{"formula": "I6K2O18Pt", "sg": "R-3, rhombohedral", "xc": "DFT (r2SCAN)", "11 component of the elastic stiffness tensor in Voigt notation [GPa]": 63.0, "12 component of the elastic stiffness tensor in Voigt notation [GPa]": 20.5, "13 component of the elastic stiffness tensor in Voigt notation [GPa]": 11.2, "33 component of the elastic stiffness tensor in Voigt notation [GPa]": 51.7, "44 component of the elastic stiffness tensor in Voigt notation [GPa]": 23.3, "14 component of the elastic stiffness tensor in Voigt notation [GPa]": 1.4}
{"formula": "Pd6ScTa", "sg": "P4/mmm, tetragonal", "xc": "DFT (r2SCAN)", "mean ε2 over 800–2500 nm (interband only, no Drude term)": 19}
{"formula": "BiLuO4", "sg": "C2/c, monoclinic", "case": "at the lattice parameters of ScBiO4", "xc": "hybrid DFT (HSE06)", "min. optical phonon freq. at Γ (imag. as negative) [cm-1]": 84.23}
{"formula": "CaCs2S2", "sg": "Ibam, orthorhombic", "xc": "PET-OMAD-S (machine-learned potential)", "cell volume per atom [Å³/atom]": 36.5}